Computed values

DFT-PBE gives AgAlCuPt (Pmmm, orthorhombic) a cell volume of 59.23 Å³, a number of formula units Z of 1 and a volume per atom of 14.81 Å³.
PBE+U predicts that GdIr3Ga7 (R-3c) has a cell volume (hexagonal axes, Z = 6) of 1154 Å³.